Simulation summary

According to r2SCAN, intermetallic La2PtGa8 (No. 123) has a CIELAB lightness of 86, a CIE a* of -3, a CIELAB yellow-blue coordinate b* of 0.00 and a CIE 1976 a,b chroma of 3.
According to r2SCAN, LaRhAs (lanthanum rhodium arsenide) (No. 194) has a CIELAB lightness of 69, a CIE a* of 15, a CIELAB yellow-blue coordinate b* of -6 and a CIE 1976 a,b chroma of 16.
According to r2SCAN, BaPt3P (barium platinum phosphide) (No. 129) has a CIELAB lightness of 77, a CIE a* of 0.00, a CIELAB yellow-blue coordinate b* of 5 and a CIE 1976 a,b chroma of 5.
According to r2SCAN, intermetallic SrPt2Ga2 (No. 129) has a CIELAB lightness of 83, a CIE a* of -1, a CIELAB yellow-blue coordinate b* of 6 and a CIE 1976 a,b chroma of 6.
According to r2SCAN, intermetallic Sc2HfRh3 (No. 65) has a CIELAB lightness of 69, a CIE a* of 8, a CIELAB yellow-blue coordinate b* of 11 and a CIE 1976 a,b chroma of 13.
According to r2SCAN, intermetallic Hf2NbRh (No. 123) has a CIELAB lightness of 81, a CIE a* of -1, a CIELAB yellow-blue coordinate b* of 5 and a CIE 1976 a,b chroma of 5.
According to r2SCAN, Sc2Rh5AgB2 (scandium rhodium silver boride) (No. 127) has a CIELAB lightness of 79, a CIE a* of 1, a CIELAB yellow-blue coordinate b* of 4 and a CIE 1976 a,b chroma of 4.
At the r2SCAN level, Ba2Au5Ga (I4mm) shows a CIELAB lightness of 78, a CIE a* of -2, a CIELAB yellow-blue coordinate b* of 0.00 and a CIE 1976 a,b chroma of 2.
At the r2SCAN level, Ta4AuAlC2 (tantalum gold aluminum carbide) (No. 187) shows a CIELAB lightness of 77, a CIE a* of 2, a CIELAB yellow-blue coordinate b* of 9 and a CIE 1976 a,b chroma of 9.
According to r2SCAN, intermetallic TaNbIrPt (No. 47) has a CIELAB lightness of 80, a CIE a* of -1, a CIELAB yellow-blue coordinate b* of -2 and a CIE 1976 a,b chroma of 2.
According to r2SCAN, intermetallic MgHfZr6 (No. 123) has a CIELAB lightness of 82, a CIE a* of 2, a CIELAB yellow-blue coordinate b* of 7 and a CIE 1976 a,b chroma of 7.
At the r2SCAN level, Sc3Ge5 (Fdd2) shows a CIELAB lightness of 79, a CIE a* of 0.00, a CIELAB yellow-blue coordinate b* of 1 and a CIE 1976 a,b chroma of 1.